CaCdGe in P-62m | r2SCAN | vibrational entropy (50 K) 14.4 J/(mol K) | vibrational entropy (100 K) 43.8 J/(mol K) | vibrational entropy (200 K) 87.3 J/(mol K) | vibrational entropy (298 K) 115.5 J/(mol K) | vibrational entropy (600 K) 166.8 J/(mol K) | vibrational entropy (1000 K) 204.9 J/(mol K)
Sr3CaMn2O8 in P4mm | r²SCAN+U | vibrational entropy (50 K) 14 J/(mol K) | vibrational entropy (100 K) 66 J/(mol K) | vibrational entropy (200 K) 186 J/(mol K) | vibrational entropy (298 K) 290 J/(mol K) | vibrational entropy (600 K) 505 J/(mol K) | vibrational entropy (1000 K) 678 J/(mol K)